r²SCAN gives tetragonal VFeIr6 (P4/mmm) an average QTAIM atomic volume of V of 8.3 Å^3, an average QTAIM atomic volume of Fe of 9.2 Å^3 and an average QTAIM atomic volume of Ir of 15.5 Å^3.